{"formula": "Sc2CuGa9", "sg": "P4/mmm", "xc": "DFT-r2SCAN", "ħω_p [eV]": 5.36, "vF,rms [×10⁵ m/s]": 7.54, "figure of merit ρ0λ [×10⁻¹⁶ Ω m²]": 14.2, "lowest plasma frequency ωp [eV]": 4.51, "largest intraband plasma frequency [eV]": 5.74, "best-axis ρλ [×10⁻¹⁶ Ω m²]": 13.0}